Calculated properties

## HfSeH$_2$ (R3m, rhombohedral), (0001)-plane biaxial strain: -2.25%, cell clamped out of plane
BLYP results
elastic strain energy: 12.07 meV per atom
avg. in-plane stress (+ = tension): -6.885 GPa

## K$_2$Cu$_3$FeF$_{12}$ (P1, triclinic)
r²SCAN+U results
net spin moment: 0.17 μ_B/atom

## Ta$_5$SeS (I4mm, tetragonal)
vdW-DF-cx results
E$_f$: -0.48 eV/atom

## In$_8$Bi$_3$ (C2/m, monoclinic)
r²SCAN+rVV10 results
mean atoms-in-molecules (AIM) basin volume for In: 26.2 Å3
mean atoms-in-molecules (AIM) basin volume for Bi: 32.2 Å3

## C$_8$H$_6$N$_2$O$_2$S$_4$ (P-1, triclinic), at p = 1.5 GPa
HSE06+D3 results
largest S–ligand distance in the first coordination shell: 1.738 Å
volumetric strain: -9.568 %

## Ca$_2$Al$_2$Hf$_2$O$_9$ (Pbcn, orthorhombic), Si$_{\mathrm{Al}}$
r²SCAN with HSE06 band edges results
zero-phonon energy for hole capture at a centre of charge 0: 5.74 eV
structural relaxation energy after a defect of charge 0 captures a hole: 1.26 eV
mean phonon energy of the q → q + 1 hole-capture transition with q = 0: 66 meV
Huang–Rhys factor S (lower bound, hole capture, q = 0): 19.1
classical activation barrier to radiationless hole capture at a centre of charge 0: 4.00 eV
PL peak position for radiative hole capture by the 0 charge state: 4.48 eV

## Sr$_2$SiO$_3$Cl$_2$ (I4/m, tetragonal)
r²SCAN shifted to the HSE06 gap results
refractive index for 589 nm light polarised normal to the c axis: 1.72
n$_c$(589 nm): 1.70

## CsZn₄P₃ (P4/mmm), substitutional strontium impurity at the cesium site, 1 of 4 replaced
HSE06 hybrid DFT results
remark: doubtful: it includes the strain energy of another functional's geometry
ΔE$_{sub}$: 0.18 eV

## Sc$_2$Hf$_3$Al (Cmmm, orthorhombic)
r2SCAN meta-GGA results
imaginary part of the dielectric constant due to interband transitions at 0.5 eV: 75
imaginary part of the dielectric constant due to interband transitions at 0.75 eV: 55
imaginary part of the dielectric constant due to interband transitions at 1 eV: 42
imaginary part of the dielectric constant due to interband transitions at 1.25 eV: 36
imaginary part of the dielectric constant due to interband transitions at 1.5 eV: 34
imaginary part of the dielectric constant due to interband transitions at 2 eV: 16

## KSr2BiF8 (I4/mmm)
r2SCAN meta-GGA results
mean atomic volume: 16.2 Å3/atom

## C$_8$H$_8$BiCl$_3$N$_4$ (P-1, triclinic)
r²SCAN+rVV10 shifted to the HSE06 gap results
absorption threshold for vertical transitions at α = 1 μm⁻¹: 3.94 eV
calculated absorption threshold measured from the band-gap energy: 0.26 eV
absorption threshold for vertical transitions at α = 10 μm⁻¹: 4.76 eV
589 nm absorption coefficient due to k-conserving transitions: 0.00 per μm
photovoltaic efficiency limit of a 0.5 μm film from direct optical transitions: 0.1 %

## TbAgTe2 (P-421m)
r²SCAN+rVV10 results
remark: 4f levels left out
pressure coefficient of the band gap dE_g/dP: -26.7 meV/GPa
calculated dE_g/d ln V: 1.26 eV
calculated dE_g^dir/d ln V: 1.12 eV
bulk modulus: 47.1 GPa

## UIr$_3$ (Pm-3m, cubic)
r2SCAN meta-GGA results
partial DOS of U 6d states at E$_F$ per eV and U atom: 0.13
partial DOS of U 5f states at E$_F$ per eV and U atom: 1.92
partial DOS of Ir 5d states at E$_F$ per eV and Ir atom: 0.56

## Sr$_3$Ag$_2$Al$_4$ (C2/m, monoclinic)
r2SCAN meta-GGA results
DOS at E$_F$: 0.50 per eV per atom

## Cs$_3$MgSn$_2$Cl$_9$ (P-3m1, trigonal)
r²SCAN+rVV10 results
E_above_hull: 23 meV per atom
cohesive energy: 3.44 eV/atom
volumetric mass density: 3.53 g/cc
formation energy with SOC: -1.906 eV/atom

## MnAuBr$_6$ (C2/m, monoclinic)
r²SCAN+U+rVV10 results
splitting between the top valence band and the next same-spin band: 0.04 eV